## cubic Mg₆TiO₈ (Fm3̄m, #225)
r2SCAN meta-GGA results
mean static permittivity: 11.8
mean polar phonon: 85 meV
mean phonon: 49 meV